Simulation summary

We ran r2SCAN+rVV10 on ZrTe3 (10-1) [P21/m] on top of HfPdSn (110) [F-43m] (remark: this method failed a lab check: work of separation) and found that its interface separation energy is 1.85 J/m^2.
We ran SevenNet-l3i5 (machine-learned potential) on a substitutional Sn impurity at the Mg site in AlAu4Sc2Mg [R-3m, no. 166] (1-in-4 replacement) and found that its substitutional energy is 0.5 eV.
When ZnAu5Ag4 [P4/mmm, no. 123] is calculated with r2SCAN meta-GGA, the formation energy is -0.1 eV/atom.
When MgPt9Ga2 [P4/mmm] is calculated with r2SCAN meta-GGA, the reflectivity (450 nm) is 65 %, the reflectivity (550 nm) is 63 %, the reflectivity (633 nm) is 58 % and the reflectivity (650 nm) is 56 %.
When GeSe2 [Fdd2] is calculated with r2SCAN+rVV10, the linear pressure coefficient of E_g is -16.3 meV/GPa, the theoretical change in band gap per unit volumetric strain is 0.32 eV, the theoretical dE_g^dir/d ln V is 0.49 eV and the modulus of hydrostatic compression is 19.5 GPa.
We ran r2SCAN meta-GGA on TiCr2Na2S6 [C2/m, no. 12] and found that its K/G is 1.57, its speed of longitudinal sound waves is 5.55 km s⁻¹, its S-wave velocity V_S is 3.26 km s⁻¹, its average elastic wave velocity v_m is 3.61 km s⁻¹, its Debye characteristic temperature is 401 K and its lower limit of lattice thermal conductivity is 0.93 W m⁻¹ K⁻¹.
We ran r2SCAN meta-GGA on delta-Ni3Nb and found that its orbital-resolved DOS at E_F for Nb 4d (eV⁻¹ per Nb atom) is 0.64 and its orbital-resolved DOS at E_F for Ni 3d (eV⁻¹ per Ni atom) is 0.51.
We ran DFT (PBEsol) on Ti5Mn4Ru [P4/mmm] and found that its mean atomic volume is 13 Å³ per atom.
When Sn2Al3NiY3 [P-62m, no. 189] is calculated with r2SCAN meta-GGA, the elastic constant C11 is 120 GPa, the elastic constant C12 is 53.5 GPa, the elastic constant C13 is 53.8 GPa, the elastic constant C33 is 159 GPa and the elastic constant C44 is 76.3 GPa.
When RbSn4S8 [C2/m] is calculated with r2SCAN+rVV10, the reflectivity (450 nm) is 21 %, the reflectivity (550 nm) is 17 %, the reflectivity (633 nm) is 15 % and the reflectivity (650 nm) is 14 %.
We ran r2SCAN meta-GGA on BaAl2Sb2O7 [R32] and found that its magnetic moment is 0.0 μ_B/atom.
When the Ag (111)/BAs (110) interface is calculated with r2SCAN+rVV10 (remark: this method failed its lab check), the work of interfacial separation per unit area is 1.41 J/m^2, the interfacial work of adhesion (bounded above by 2γ of the metal) is 1.41 J/m^2 and the equilibrium wetting angle θ_eq is 82 °.
When AuAsS [Cm] is calculated with r2SCAN+D3(BJ), the frequency of the lowest Γ-point optical mode (negative values denote imaginary frequencies) is 67.05 cm-1.
When SnAlV4C2 [P-6m2, no. 187] is calculated with r2SCAN meta-GGA, the ε_2^inter(0.5 eV) is 44, the ε_2^inter(0.75 eV) is 55, the ε_2^inter(1 eV) is 33, the ε_2^inter(1.25 eV) is 19, the ε_2^inter(1.5 eV) is 16 and the ε_2^inter(2 eV) is 21.
We ran r2SCAN+rVV10 with HSE06 band edges on an In vacancy in InBa3Se4Br [I4/mcm, no. 140] and found that its zero-phonon line (ZPL) for hole capture at q = -2 is 1.69 eV, its relaxation energy for hole capture in charge state -2 is 1.14 eV, its average phonon energy for hole capture in charge state -2 is 6 meV, its lower-bound estimate of the Huang–Rhys parameter S for hole trapping in charge state -2 is 183.7 and its ΔE_b (classical, nonradiative hole capture, q = -2) is 0.07 eV.
When In2HgCu2Se3S2 [Cm, no. 8] is calculated with DFT-LDA, the formation energy is -0.4 eV/atom.